Crystal & Space group & Functional & Remark & Net moment [μB/formula unit] \\
\hline
Pa$_2$CsS$_6$ & Immm, #71 & r2SCAN+rVV10 & the magnetic order is undecided & 1.21 \\
Sn$_6$Mn$_6$Zr & P6/mmm, #191 & r2SCAN meta-GGA & - & 0.00 \\
PtPdF$_8$ & C2, #5 & r2SCAN meta-GGA & - & 0.00 \\
SnAg$_2$K$_2$Se$_4$ & P2/c, #13 & r2SCAN meta-GGA & - & 0.00 \\
BeCaSi$_2$Sb$_4$ & I$\bar{4}$, #82 & r2SCAN meta-GGA & - & 0.00 \\
Ba$_4$O$_3$ & Pm$\bar{3}$m, #221 & optB86b-vdW & - & 0.00 \\
neodymium hexaboride & Pm$\bar{3}$m, #221 & r2SCAN meta-GGA & 4f moments left out & 0.00 \\
BaInO2F & Pmma & r2SCAN meta-GGA & - & 0.00 \\